Simulation summary

Within r²SCAN+rVV10, Y6SbTe3Se2 (space group C2/m, no. 12) is found to have a bulk modulus of 71 GPa.
Within r²SCAN with spin–orbit coupling, C8H4BrN2OTl (space group P21/c) is found to have a valence spin splitting of 0.00 meV, a valence spin splitting coefficient α of 0.00 eV Å, a conduction spin splitting of 0.00 meV and a conduction spin splitting coefficient α of 0.00 eV Å.